DFT results

At the DFT-r2SCAN level, Os3IrB4 (P-6m2) shows a R(58.4 nm) from TDDFT of 39.6 %, a R(30.4 nm) from TDDFT of 1.91 %, an absorption length at 58.4 nm (TDDFT) of 4.4 nm and an absorption length at 30.4 nm (TDDFT) of 18.5 nm.